formula; symmetry; functional; result
CaPdCuGe2; I-4m2; DFT (r2SCAN); "Vzz at the Ge nucleus 5.41 ×10²¹ V/m²; quadrupole asymmetry parameter for germanium 0.05; size of the Ge NMR quadrupolar coupling CQ 25.7 MHz; highest nuclear quadrupole resonance frequency of germanium 4.28 MHz"
CsRbMgPb; No. 40; DFT (r2SCAN); "Vzz at the Pb nucleus 10.2 ×10²¹ V/m²; quadrupole asymmetry parameter for lead 0.41"
Ba2NdAlO5; P21; DFT (r2SCAN); "Vzz at the Al nucleus 0.76 ×10²¹ V/m²; quadrupole asymmetry parameter for aluminum 0.81; size of the Al NMR quadrupolar coupling CQ 2.71 MHz; highest nuclear quadrupole resonance frequency of aluminum 0.740 MHz"
Pa2Ru6P; Fm-3m; DFT (r2SCAN); "Vzz at the Pa nucleus 0.00 ×10²¹ V/m²; Vzz at the Ru nucleus -5.96 ×10²¹ V/m²; quadrupole asymmetry parameter for ruthenium 0.00; size of the Ru NMR quadrupolar coupling CQ 66.3 MHz; highest nuclear quadrupole resonance frequency of ruthenium 19.9 MHz; Vzz at the P nucleus 0.00 ×10²¹ V/m²"